DFT results

r²SCAN run on Cs2Ca2H2ClF3 [Fmmm] finished: volume of the unit cell (40 atoms) = 845.5 Å³
SevenNet-0 (machine-learned potential) run on Mg2AgCd [#225] finished: unit cell volume (Z = 4) = 318.5 Å³
PET-OMAD-S (machine-learned potential) run on ordered In0.75Al0.25Se [#121] finished: unit cell volume = 408.3 Å³, number of atoms in the cell = 16
r2SCAN+rVV10 run on NiHfAs2 [#129] finished: cell volume V (8 atoms) = 126.3 Å³
r²SCAN run on Ag2ZnO2 [#14] finished: conventional cell volume (20 atoms) = 298.6 Å³
PET-OMat-S+D3(BJ) (machine-learned potential) run on HfSnSe4 [#12] finished: volume of the unit cell (24 atoms) = 604.2 Å³
SCAN run on Sn2SO5 [#12] finished: volume of the conventional unit cell (32 atoms) = 461.8 Å³
r²SCAN run on Th2Co7 [R-3m] finished: unit-cell volume (hexagonal axes, 54 atoms) = 803.0 Å³
PBEsol run on BaSrF2Cl2 [#166] finished: cell volume (hexagonal axes) = 443.9 Å³, number of formula units Z = 3
r2SCAN+U run on K2Cu3(SeO3)4 [#12] finished: conventional cell volume (42 atoms) = 594.3 Å³, volume per atom = 14.15 Å³
PET-OMat-S (machine-learned potential) run on Ti4TaIr3 [#139] finished: conventional cell volume = 247.1 Å³, number of formula units Z = 2
r²SCAN run on K3Mn2P2F [#166] finished: unit cell volume (hexagonal axes) = 581.3 Å³, number of formula units Z = 3
LDA run on TiPtGeSi [#31] finished: unit-cell volume (Z = 2) = 119.1 Å³, volume per atom = 14.88 Å³
r²SCAN run on Sn3Pb3STe5 [#8] finished: unit cell volume = 791.2 Å³, number of formula units Z = 2
r²SCAN run on ordered Sn0.25Ge0.5Si0.25 [#122] finished: unit cell volume = 394.4 Å³, number of atoms in the cell = 16
SevenNet-l3i5 (machine-learned potential) run on VHfCN [#160] finished: cell volume V (hexagonal axes, 12 atoms) = 125.6 Å³